Compound & Space group & Theory & Remark & Result \\
\hline
open-framework silicon (Si24) & - & MACE-MPA-0 (machine-learned potential) & - & cell volume V (24 atoms) 521.2 Å³ \\
NbMo$_{4}$ & I4/m & r²SCAN & - & unit cell volume (Z = 2) 161.0 Å³; volume per atom 16.10 Å³ \\
zinc-blende InSb & F-43m & r²SCAN & - & unit-cell volume (Z = 4) 281.8 Å³ \\
Nb$_{3}$Ta$_{2}$CN$_{4}$ & I4/mmm & PET-MAD-S 1.6 (machine-learned potential) & - & conventional cell volume 218.1 Å³; number of atoms in the cell 20 \\
W3Ta2C5 & P-6m2 & r²SCAN-L & - & conventional cell volume 109.4 Å³; number of formula units Z 1 \\
CoGeNS$_{2}$ & Pc & r²SCAN+rVV10 & - & volume of the conventional unit cell (80 atoms) 1339 Å³ \\
SrTiO$_{5}$Te & P2$_{1}$/c & r²SCAN & - & unit cell volume (32 atoms) 426.6 Å³ \\
CsCl-type LiAu & Pm$\bar{3}$m & GGA-PBEsol & doubtful & unit-cell volume 29.38 Å³; number of formula units Z 1 \\
Fe$_{2}$CaAsP & P4/mmm & GGA-PBEsol & - & unit cell volume (Z = 2) 148.1 Å³ \\
Ca$_{2}$As & I4/mmm & r²SCAN & - & volume of the conventional unit cell 327.7 Å³; number of atoms in the cell 12 \\
GaZnNiSr & R3m & r²SCAN & - & unit cell volume (hexagonal axes, Z = 3) 253.6 Å³ \\
calcium phosphide (Ca$_{3}$P$_{2}$) & Pnma & r²SCAN+rVV10 & - & unit cell volume 497.8 Å³; number of formula units Z 4 \\
Ba3SiTe5 & Pnma & r²SCAN+rVV10 & - & volume of the conventional unit cell (36 atoms) 1333 Å³ \\
TaTi$_{3}$N & Pm$\bar{3}$m & HSE & - & volume of the conventional unit cell 71.65 Å³; number of formula units Z 1 \\
Cd$_{4}$SSe$_{2}$Te & R3m & r²SCAN+SOC & - & conventional cell volume (hexagonal axes) 706.1 Å³; number of formula units Z 3 \\
WIn$_{2}$O$_{5}$ & P2$_{1}$/c & r²SCAN & - & cell volume V (Z = 4) 449.0 Å³ \\